First-principles data

Calculations on monoclinic Sb2Se2Te in Cm, #8 with rev-vdW-DF2 yield a cell volume of 288.7 Å³ and a number of atoms in the cell of 10.

With GFN1-xTB (tight binding), we obtain for trigonal Sn2SiGe3 in P3m1, #156 a unit-cell volume (12 atoms) of 318.3 Å³.

With MACE-MPA-0 (machine-learned potential), we obtain for rhombohedral AgCoMo3Nb3 in R3, #146 a cell volume V (hexagonal axes, Z = 3) of 387.3 Å³ and a volume per atom of 16.14 Å³.

Calculations on YGG (Ga5Y3O12) with DFT (r2SCAN) yield a unit cell volume of 1853 Å³, a number of formula units Z of 8 and a volume per atom of 11.58 Å³.

With DFT-PBEsol, we obtain for HfIrSi in P-62m a conventional cell volume of 139.0 Å³ and a number of formula units Z of 3.

Calculations on tetragonal Mg3Pb2As2O2 in I4/mmm, #139 with DFT (r2SCAN) yield a volume of the unit cell of 332.8 Å³ and a number of atoms in the cell of 18.

With DFT (r2SCAN), we obtain for tetragonal Ga2CaPo4 in I422, #97 a cell volume (Z = 2) of 477.9 Å³.

Calculations on Ti2NCl in P-6m2 with PET-OMAD-S (machine-learned potential) yield a cell volume V of 47.65 Å³ and a number of formula units Z of 1.

With r²SCAN+U, we obtain for triclinic Mn3NiLa4O12 in P-1, #2 a unit cell volume (20 atoms) of 238.0 Å³.

With DFT (r2SCAN), we obtain for trigonal Ag2BaS2 in P-3m1, #164 a volume of the unit cell (Z = 1) of 120.3 Å³.

Calculations on trigonal Ge2SnS2Te in P3m1, #156 with DFT (LDA) yield a unit cell volume of 133.4 Å³, a number of atoms in the cell of 6 and a volume per atom of 22.24 Å³.

Calculations on monoclinic AlSBr in P21/m, #11 with HSE06+D3(BJ) yield a unit cell volume (Z = 2) of 152.4 Å³.

With r²SCAN+rVV10, we obtain for cubic K3AsSe3 in P213, #198 a conventional cell volume (28 atoms) of 895.4 Å³.

Calculations on trigonal In4Li2Se4S in P-3m1, #164 with r²SCAN+rVV10 yield a unit cell volume of 569.1 Å³ and a number of atoms in the cell of 22.

Calculations on trigonal WAl2SiON4 in P3m1, #156 with r²SCAN+rVV10 yield a volume of the unit cell of 93.33 Å³, a number of atoms in the cell of 9 and a volume per atom of 10.37 Å³.

Calculations on rhombohedral AgNaF6 in R-3, #148 with DFT (r2SCAN) yield a conventional cell volume (hexagonal axes, Z = 3) of 332.8 Å³.

With DFT (r2SCAN), we obtain for rhombohedral Ti16Li8B40H2Cl in R-3m, #166 a cell volume V (hexagonal axes) of 1833 Å³ and a number of formula units Z of 3.

With PET-MAD-S 1.6+D3(BJ) (machine-learned potential), we obtain for tetragonal Sr4Cl3FAt4 in I-42m, #121 a unit cell volume (Z = 2) of 767.0 Å³.

Calculations on monoclinic MoW3Se4Te2S2 in Pm, #6 with PBE+D3(BJ) yield a unit cell volume (12 atoms) of 242.7 Å³ and a volume per atom of 20.23 Å³.

With DFT-PBEsol, we obtain for orthorhombic H2Cd2SiO5 in Imm2, #44 a conventional cell volume of 557.2 Å³ and a number of formula units Z of 4.

With r²SCAN+rVV10, we obtain for trigonal CdCa2S3 in P-3m1, #164 a cell volume of 131.1 Å³ and a number of atoms in the cell of 6.

Calculations on rhombohedral NbTaNa2S6 in R3, #146 with optB88-vdW yield a unit-cell volume (hexagonal axes) of 650.1 Å³ and a number of atoms in the cell of 30.

With DFT (r2SCAN), we obtain for rhombohedral GaMnLa2O6 in R-3, #148 a volume of the unit cell (hexagonal axes, 30 atoms) of 357.6 Å³ and a volume per atom of 11.92 Å³.

Calculations on monoclinic AgRu5Nb4 in C2/m, #12 with DFT (r2SCAN) yield a conventional cell volume (20 atoms) of 315.1 Å³.